First-principles data

According to r²SCAN+U, KNaV<sub>4</sub>O<sub>9</sub>·2H<sub>2</sub>O (C2/c) has a net magnetic moment μ of 0.00 μB/atom.

According to r2SCAN, Ta<sub>2</sub>V<sub>2</sub>AuC<sub>3</sub> (P6<sub>3</sub>/mmc) has a V<sub>zz</sub> at the V nucleus of 1.25 ×10²¹ V/m² and a vanadium electric field gradient (EFG) asymmetry parameter of 0.20.

At the r2SCAN level, Sc<sub>4</sub>In<sub>2</sub>O (I4/mmm) shows a modulus of elasticity in shear of 43.5 GPa, a Young's modulus of elasticity of 111 GPa, a Poisson's ratio σ of 0.28, a density ρ of 4.93 g/cm³, a bulk modulus (K) of 83.1 GPa and a Ranganathan–Ostoja-Starzewski anisotropy index of 1.2.

At the r2SCAN level, SrScOsO<sub>6</sub> (P312) shows a site-projected magnetic moment of Os of 0.43 μB.

At the r²SCAN+U level, K<sub>2</sub>SrCu(NO<sub>2</sub>)<sub>6</sub> (Fmmm) shows a mean K Bader volume of 20.9 Å3, a mean Sr Bader volume of 15.8 Å3, a mean Cu Bader volume of 9.8 Å3, a mean N Bader volume of 8.2 Å3 and a mean O Bader volume of 14.9 Å3.

At the r2SCAN level, LaZnGa6 (P4/mmm) shows a Bader partial charge averaged over La sites of 1.49 e, a Bader partial charge averaged over Zn sites of -0.14 e and a Bader partial charge averaged over Ga sites of -0.22 e.

At the r2SCAN level, MgRh<sub>2</sub>RuO<sub>6</sub> (R3) shows a site-projected magnetic moment of Ru of 1.08 μB.

At the r2SCAN level, Pt2AuB2 (I4/mmm) shows a Bader partial charge averaged over Pt sites of -0.60 e, a Bader partial charge averaged over Au sites of -0.26 e and a Bader partial charge averaged over B sites of 0.73 e.